Calculated properties

## Au3 Si2 Sr1 (C2/m, monoclinic)
GGA-PBEsol results
cell volume (24 atoms): 469.3 Å³
volume per atom: 19.55 Å³